Computed values

[DFT (PBE)] SiSn [P3̄m1, trigonal]: cell volume = 110.2 Å³, number of formula units Z = 2, volume per atom = 27.55 Å³
[DFT (PBE)] Pb₄S₃Se [R3̄m, rhombohedral]: unit cell volume (hexagonal axes) = 666.0 Å³, number of atoms in the cell = 24
[r2SCAN meta-GGA] Cs₃AlF₆ [Fm3̄m, cubic]: unit-cell volume (40 atoms) = 795.2 Å³, volume per atom = 19.88 Å³
[PET-MAD-S 1.6+D3(BJ) (machine-learned potential)] Mo₅S₆Se₄ [Cm, monoclinic]: unit cell volume = 567.9 Å³, number of atoms in the cell = 30, volume per atom = 18.93 Å³
[HISS+SOC] InGa₂B₂As₅ [R3m, rhombohedral]: cell volume (hexagonal axes, 30 atoms) = 591.3 Å³, volume per atom = 19.71 Å³
[r2SCANh] LBO (LiB₃O₅): unit-cell volume (Z = 4) = 317.2 Å³
[PET-OMat-S (machine-learned potential)] Fe2CoPd [P4/mmm]: conventional cell volume = 50.71 Å³, number of formula units Z = 1
[MACE-MPA-0+D3(BJ) (machine-learned potential)] GaAlO₃ [Cm, monoclinic]: unit cell volume = 201.9 Å³, number of atoms in the cell = 20
[rev-vdW-DF2] Pt4SSe4Te3 [Pm]: conventional cell volume = 257.8 Å³, number of formula units Z = 1, volume per atom = 21.48 Å³
[DFT (PBE)] Cu2InScO4 [P-3m1]: volume of the conventional unit cell (Z = 1) = 109.4 Å³, volume per atom = 13.67 Å³
[PET-OMat-S (machine-learned potential)] Fe₃Al₂Si [P3̄m1, trigonal]: unit cell volume (Z = 1) = 67.72 Å³, volume per atom = 11.29 Å³
[LDA+SOC] GeS₂ [P4₂/nmc, tetragonal]: unit cell volume (6 atoms) = 124.5 Å³
[PET-OMat (a learned potential that was trained on PBE), at its own relaxed structure and not DFT's] A15 Nb3Sn [Pm-3n]: cell volume (Z = 2) = 151.4 Å³, volume per atom = 18.92 Å³
[HSE06 hybrid DFT] Ba₂PbCaSe₃S [P1, triclinic]: unit cell volume (16 atoms) = 499.5 Å³, volume per atom = 31.22 Å³
[PET-MAD-S 1.6+D3(BJ) (machine-learned potential)] RbCl₂F [P4/mmm, tetragonal]: unit-cell volume = 105.4 Å³, number of atoms in the cell = 4
[r2SCAN+U] α-Cu₂V₂O₇: volume of the unit cell = 1129 Å³, number of atoms in the cell = 88
[PET-OMat-S (machine-learned potential)] CaCd₃F₈ [Pm3̄m, cubic]: unit-cell volume (Z = 1) = 166.2 Å³, volume per atom = 13.85 Å³
[r2SCAN+rVV10] Cs₄CaCdSe₄ [I4̄, tetragonal]: unit cell volume (20 atoms) = 751.0 Å³, volume per atom = 37.55 Å³
[r2SCAN meta-GGA] Ga2AlN3 [Imm2]: volume of the unit cell = 132.8 Å³, number of atoms in the cell = 12
[r2SCAN meta-GGA] ZnWSiN4 [P21]: unit-cell volume = 177.7 Å³, number of formula units Z = 2
[r2SCAN meta-GGA] ScTi₂Mn [P4/nmm, tetragonal]: unit cell volume = 149.0 Å³, number of formula units Z = 2
[r2SCAN meta-GGA] MgCuGe [P4/nmm, tetragonal]: unit cell volume = 97.86 Å³, number of atoms in the cell = 6, volume per atom = 16.31 Å³
[DFT (PBEsol)] TiNbS₄ [R3̄m, rhombohedral]: cell volume (hexagonal axes, 18 atoms) = 285.6 Å³
[PBEsol+D3(BJ)] Sb₂Se₂Te [R3m, rhombohedral]: unit-cell volume (hexagonal axes) = 407.4 Å³, number of atoms in the cell = 15
[rev-vdW-DF2] Pt₄S₅Te₃ [Pm, monoclinic]: unit cell volume = 247.6 Å³, number of formula units Z = 1
[MACE-MPA-0 (machine-learned potential)] SrMgZn2Ga2 [C2/m]: unit-cell volume = 256.1 Å³, number of atoms in the cell = 12, volume per atom = 21.34 Å³
[PET-OMat-S (machine-learned potential)] SrCrF₆ [R3̄, rhombohedral] (remark: doubtful: it relaxed to a cell whose proportions differ from the given one's by over 8%): unit cell volume (hexagonal axes, 24 atoms) = 433.9 Å³
[PET-OMAD-S (machine-learned potential)] Sn [C2/m, monoclinic]: unit-cell volume (16 atoms) = 580.6 Å³, volume per atom = 36.29 Å³
[r2SCAN meta-GGA] Ac₂Po₃S₂ [Cmcm, orthorhombic]: unit cell volume (Z = 4) = 913.1 Å³, volume per atom = 32.61 Å³
[r2SCAN meta-GGA] SrPbTi₂S₆ [P2₁/m, monoclinic]: conventional cell volume (Z = 2) = 429.4 Å³
[r2SCAN meta-GGA] D022 TaAl₃ [I4/mmm, tetragonal]: unit-cell volume = 125.5 Å³, number of formula units Z = 2
[rVV10] AlSiS3 [C2/m]: unit cell volume = 420.4 Å³, number of atoms in the cell = 20, volume per atom = 21.02 Å³